Calculated properties

Formula  Space group  Theory  Result
1T-Lu2CCl2  P-3m1  MACE-MPA-0+D3(BJ) (machine-learned potential)  volume of the conventional unit cell (Z = 1) 103.5 Å³
alpha-Ta2SrO6  -  DFT-r2SCAN  volume of the conventional unit cell 474.5 Å³; number of formula units Z 4
Nb2Sr3O8  R-3m  DFT-r2SCAN  volume of the conventional unit cell (hexagonal axes, 39 atoms) 611.5 Å³
Ga3AgPm  I-4m2  r2SCAN+rVV10  volume of the conventional unit cell (10 atoms) 192.8 Å³
MgCNi3  Pm-3m  DFT (LDA)  volume of the conventional unit cell 52.20 Å³; number of formula units Z 1
HfU2  P6/mmm  rMS-RPBEl  volume of the conventional unit cell 58.67 Å³; number of atoms in the cell 3
Sn11Ag3Ni4  Amm2  DFT-PBE  volume of the conventional unit cell 744.8 Å³; number of atoms in the cell 36
pyrochlore Y2Ti2O7  Fd-3m  revPBE+D3  volume of the conventional unit cell 1029 Å³; number of atoms in the cell 88